Simulation summary

Crystal & Symmetry & Case & Theory & Remark & Result & experiment \\
\hline
orthorhombic CoFe & No. 51 & - & DFT-PBEsol & not the ground state & ΔE$_f$ 0.07 eV atom⁻¹ & - \\
amorphous Zr54Hf27Ti19 oxide & - & - & r²SCAN+rVV10 & a learned potential made the glass; this method failed its lab check; its conductivities tend to be low & AF thermal conductivity at room temperature 0.966 W/m-K; thermal diffusivity α at room temperature 0.379 mm²/s & - \\
tetragonal Pd$_2$CuIn & No. 139 & - & DFT (r2SCAN) & - & free-carrier plasma energy without interband screening 7.07 eV; minimum unscreened ħω_p over polarizations 6.17 eV; Q$_{LSP}$ (−ε′/ε″) at 633 nm 0.42; solar absorptance α$_s$ (opaque) 33 %; visible light transmission (VLT) through a 10 nm film 31 %; width of the energy range where the principal components of Re ε differ in sign 0.00 eV & - \\
C9H11ClCu2O10 & Cmcm & - & r²SCAN+rVV10 & - & electric field gradient V$_{zz}$ at Cu -14.3 ×10²¹ V/m²; quadrupole asymmetry parameter for copper 0.07; modulus of the copper nuclear quadrupole coupling e²Qq/h 76.0 MHz; highest pure quadrupole resonance frequency of copper 38.0 MHz; electric field gradient V$_{zz}$ at Cl -2.75 ×10²¹ V/m²; quadrupole asymmetry parameter for chlorine 0.16 & - \\
monoclinic UTiSe$_4$ & No. 10 & - & r²SCAN+rVV10 & - & N(E$_F$) with SOC 0.46 per eV per atom & - \\
monoclinic RhSe$_4$ & No. 14 & - & r²SCAN+rVV10 & - & electric field gradient V$_{zz}$ at Rh -4.27 ×10²¹ V/m²; quadrupole asymmetry parameter for rhodium 0.42 & - \\
monoclinic Hf$_2$Fe$_2$Si$_2$C & No. 12 & - & DFT (r2SCAN) & - & closest Fe–C contact distance 1.75 angstrom; closest Fe–Si contact distance 2.21 angstrom; closest Hf–C contact distance 2.42 angstrom & - \\
(11$\bar{2}$3)-oriented rhombohedral Sr$_2$Zr$_7$O$_{16}$ surface & No. 148 & terminated by 2 O, with 3 O beneath & DFT (r2SCAN) & - & O surface-atom displacement along the outward normal, referenced to the slab center 0.04 angstrom & - \\
orthorhombic CeIrSi$_2$ & No. 63 & - & DFT (r2SCAN) & - & DOS(E$_F$) 0.90 per eV per atom & - \\
monoclinic Pt$_3$Ga$_5$Si & No. 15 & - & DFT (r2SCAN) & - & electric field gradient V$_{zz}$ at Si 0.35 ×10²¹ V/m² & - \\
cubic LiSbF$_4$ & No. 198 & - & DFT (r2SCAN) & - & high-frequency dielectric constant 2.55; index of refraction (n) 1.60; linear birefringence 0.000; sub-gap reflectivity R 0.053; α$_{el}$ 6.52 Å³ per formula unit; frequency of the highest polar LO mode 646 cm⁻¹ & - \\
monoclinic Pb$_5$Cu$_2$Cl$_{12}$ & No. 12 & - & r²SCAN+rVV10 & - & mean Bader charge on lead atoms 1.35 e; mean Bader charge on copper atoms 0.69 e; mean Bader charge on chlorine atoms -0.68 e & - \\
monoclinic Pb$_3$S$_2$Se & No. 11 & - & hybrid DFT (HSE06) & - & calculated energy gap 0.87 eV & - \\
SrCo2Ga2 & Fddd & - & r²SCAN + SOC & - & orbital contribution to the Co magnetic moment with spins oriented along the a axis 0.048 μ_B; Co orbital moment for magnetization along the b axis 0.059 μ_B & - \\
Au2(Se6)(AsF6)2 & P-1 & - & r²SCAN+rVV10 & - & Se 4p electron count per atom (filled states) 3.7; occupied Se 4p band center relative to the valence band maximum -3.41 eV; F 2p electron count per atom (filled states) 5.6; occupied F 2p band center relative to the valence band maximum -4.64 eV & - \\
monoclinic Pd(SeO$_3$)$_2$ & No. 14 & for T = 600 K & DFT (r2SCAN) & - & lattice thermal conductivity κ$_L$ 5.7 W/m-K; lattice thermal conductivity κ$_l$ in the absence of isotopic disorder 5.7 W/m-K; lattice thermal conductivity including grain-boundary scattering (100 nm grains) 4.0 W/m-K; lattice thermal diffusivity (D$_{lat}$) 2.2 mm²/s; ρc_v 2.62 MJ/(m³ K); heat-capacity-weighted anharmonic linewidth (% of frequency) 2.6 & - \\
orthorhombic La$_3$As$_2$Se & No. 71 & - & isotropic Eliashberg theory in r²SCAN & - & r2SCAN-based isotropic Migdal–Eliashberg critical temperature corrected for spin-orbit interaction where applicable 0.0 K & - \\
monoclinic CaSc$_3$Zr$_2$N$_6$ & No. 12 & - & DFT (r2SCAN) & - & ε′(633 nm) 5.1; imaginary relative permittivity (2nk) at 633 nm 0.56 & - \\
rhombohedral Sc$_2$CrVO$_6$ & No. 146 & - & PBEsol+U & - & high-frequency dielectric constant 5.91; ionic permittivity 11.2; index of refraction (n) 2.43; linear birefringence 0.052; sub-gap reflectivity R 0.174; α$_{el}$ 15.7 Å³ per formula unit & - \\
tetragonal Al$_4$CN$_2$Se & No. 121 & - & SevenNet-l3i5 (machine-learned potential) & - & ΔE$_f$ -0.76 eV atom⁻¹ & - \\
cubic BaF2 & Fm-3m & Sr on Ba's site & hybrid DFT (HSE06) & - & (+/0) donor level above the valence band 0.67 eV; (+/0) donor level below the conduction band 8.09 eV; (0/-) acceptor level above the valence band 8.54 eV; (0/-) acceptor level below the conduction band 0.23 eV & - \\
monoclinic K$_2$PaU$_2$S$_6$ & No. 12 & - & r²SCAN+rVV10 shifted to the HSE06 gap & - & index of refraction for b-polarized light (589 nm) 1.82; index of refraction at 589 nm along a principal axis tilted 6° from a 1.90; n(589 nm) nearly ⊥ ab 2.21 & - \\
monoclinic KVO$_2$(IO$_3$)$_2$ & No. 14 & - & DFT (r2SCAN) & - & modulus of the vanadium nuclear quadrupole coupling e²Qq/h 6.63 MHz; highest pure quadrupole resonance frequency of vanadium 1.27 MHz & - \\
triclinic C$_6$H$_9$ClN$_2$O$_6$P$_2$ & No. 2 & - & r²SCAN+rVV10 & - & electron band mass 10.00 mₑ & - \\
trigonal BaRhTaO$_6$ & No. 149 & - & DFT (r2SCAN) & - & electron density-of-states effective mass 12 mₑ; effective density of states in the conduction band at room temperature 1.1e+21 cm⁻³; splitting between the lowest CB and the next like-spin CB 0.26 eV; hole effective mass 4.7 mₑ; valence-band density-of-states effective mass 8.2 mₑ; effective DOS N$_v$ (T = 300 K) 5.9e+20 cm⁻³ & - \\
titanium disilicide (001) (Fddd) deposited on rhombohedral bismuth selenide (0001) & - & - & r²SCAN+rVV10 with HSE06 band edges & this method failed a lab check: a barrier's change between two metals on one substrate & p-type Schottky barrier height 1.28 eV & - \\
orthorhombic Y$_4$SnCBi & No. 63 & - & DFT (r2SCAN) & - & electric field gradient V$_{zz}$ at Sn -7.14 ×10²¹ V/m²; quadrupole asymmetry parameter for tin 0.04; electric field gradient V$_{zz}$ at C 0.73 ×10²¹ V/m²; quadrupole asymmetry parameter for carbon 0.04; electric field gradient V$_{zz}$ at Bi -17.4 ×10²¹ V/m²; quadrupole asymmetry parameter for bismuth 0.12 & - \\
monoclinic GdMnCl$_6$ & No. 5 & - & r²SCAN+U+rVV10 & - & opposite-spin valence band edge below the VBM 0.81 eV; width of the fully spin-polarized energy window above the CBM 2.68 eV & - \\
Th2Al2Se & R-3m & - & r²SCAN+rVV10 & - & Th 6d electron count per atom (filled states) 2.9; centre of gravity of the occupied Th 6d states with respect to the Fermi energy -2.62 eV; Th 5f electron count per atom (filled states) 0.4; centre of gravity of the occupied Th 5f states with respect to the Fermi energy -1.78 eV; Al 3p electron count per atom (filled states) 2.2; centre of gravity of the occupied Al 3p states with respect to the Fermi energy -2.72 eV & - \\
orthorhombic TaW$_3$Ni$_2$ & No. 42 & - & EAM (force field) & - & atomic volume 14.5 Å³/atom & - \\
cubic calcium(110) deposited on orthorhombic Sr$_3$GeO(100) & - & - & r²SCAN+rVV10 with HSE06 band edges & this method failed a lab check: a barrier's change between two metals on one substrate & n-type Schottky barrier height 0.304 eV; p-type Schottky barrier height 0.353 eV & - \\
orthorhombic Sc$_2$Se$_3$ & No. 70 & - & hybrid DFT (HSE06) & - & calculated E$_g$^dir 1.47 eV & band gap 2.13 eV \\